## non-crystalline aluminum-magnesium-oxygen (28.6 at.% Al, 14.3 at.% Mg and 57.1 at.% O), V_O defect
HSE06 results
remark: this method failed its lab check; a learned potential made the glass; often metastable
site-to-site standard deviation of the ε(0/-1) transition level relative to the valence band maximum: 0.44 eV
site-to-site standard deviation of the ε(-1/-2) transition level relative to the valence band maximum: 0.50 eV

## Hf3Be2C4 (space group R-3m)
r²SCAN results
r2SCAN resistivity of a square wire of width 8 nm at 300 K: 45.2 micro-ohm cm